Calculated properties

Fe2Ru3CoAl6 intermetallic in Amm2, #38 was studied in PBEsol+DMFT, where its electronic specific-heat coefficient γ equals 74.08 mJ/(mol K²).